Calculated properties

Compound	Space group	Theory	Remark	Result
PaPd2Ge2	I4/mmm, No. 139	DFT (r2SCAN)	-	net moment m per formula unit 0.00 μ_B
Tl2TiF6	P-3m1, No. 164	DFT (r2SCAN)	-	net magnetic moment 0.00 μB per formula unit
Ba2HfTiO6	Fm-3m, No. 225	hybrid DFT (HSE06)	-	magnetic moment 0.00 μB per formula unit
VPt2S6	P-3m1, No. 164	r2SCAN+D3(BJ)	another spin order may be lower	magnetic moment per formula unit 1.07 μB
Na5Y4Si4O16F	I-4, No. 82	DFT (r2SCAN)	-	total spin moment 0.00 μB/formula unit
Rh3Ir	P6_3/mmc, No. 194	DFT (r2SCAN)	-	total magnetic moment 0.00 μB per formula unit
Y2Ti2O3S3	P-4m2, No. 115	DFT-PBE	another spin order may be lower	magnetic moment per formula unit 1.02 μB
TaMoO4	Cmmm, No. 65	r2SCAN+U	-	magnetic moment 0.00 μB/formula unit
HoTi3Sn	P4/nmm, No. 129	DFT (r2SCAN)	4f moments left out; the magnetic order is undecided	net moment m per formula unit 0.89 μ_B
Ruddlesden-Popper Sr3Fe2O6	I4/mmm, No. 139	hybrid DFT (HSE06)	not the ground state	net moment per formula unit 10.00 μB
MnNi2	I4/mmm, No. 139	LAK	not the ground state; doubtful	magnetic moment per formula unit 4.72 μB
GeReS2Se2	P3m1, No. 156	DFT (LDA)	another spin order may be lower	total spin moment per formula unit 0.71 μB
AsPO5	P41212	DFT (r2SCAN)	-	total spin moment 0.00 μB/formula unit
Sc2TcPt	Fm-3m, No. 225	DFT-PBEsol	-	magnetic moment per formula unit 0.00 μB
CaPd2As2	I4/mmm, No. 139	DFT (r2SCAN)	-	total spin moment 0.00 μB/formula unit
CrFeIr6	Pmma	DFT (r2SCAN)	not the ground state	magnetic moment 4.68 μB/formula unit
spinel HgCr2S4	-	hybrid DFT (HSE06)	-	magnetic moment 6.00 μB/formula unit
Hf5Co4Zn	P4/mmm, No. 123	DFT-PBEsol	other calculations of this phase find no net moment	total magnetic moment 2.29 μB/formula unit
LaAu	Pnma	DFT-PBE	-	magnetic moment per formula unit 0.00 μB
CsSb2F7	C2/c	DFT (r2SCAN)	-	net magnetic moment 0.00 μB per formula unit
LiSi2P3	Cmc2_1, No. 36	LAK	-	net magnetic moment 0.00 μB per formula unit
YIrGa3	Pm-3m, No. 221	DFT (r2SCAN)	-	magnetic moment 0.00 μB/formula unit
RbGa11O17	P6_3/mmc, No. 194	DFT (r2SCAN)	-	net magnetic moment 0.00 μB per formula unit
Ta2V3Si3C	P6_3/mcm, No. 193	DFT-PBE	-	total spin moment per formula unit 0.00 μB
Lu2Be2SiO7	P-42_1m, No. 113	DFT (r2SCAN)	-	net magnetic moment 0.00 μB/formula unit
TiVO4	C2/c, No. 15	DFT (LDA)	another spin order may be lower	total spin moment 0.99 μB per formula unit
ilmenite-type TiSnO3	R-3	r2SCAN+rVV10	-	net moment per formula unit 0.00 μB
Sr2PoO	P4/nmm	DFT (r2SCAN)	-	total magnetic moment per formula unit 0.00 μB
LaCrO2S	P4/mmm, No. 123	DFT (r2SCAN)	not the ground state	total spin moment 3.0 μB per formula unit
CaMo3P	P-6m2	DFT (r2SCAN)	-	total magnetic moment 0.00 μB per formula unit
TiAl3-type TaPd3	-	DFT (r2SCAN)	-	magnetic moment per formula unit 0.00 μB
CePd2In	Fm-3m	AM05	-	magnetic moment 0.44 μB per formula unit